HSE06 + spin-orbit coupling gives Sc2S3 (C2/m) an intrinsic σ/τ at 900 K of 6.5e-05 ×10¹⁸ per Ω m s.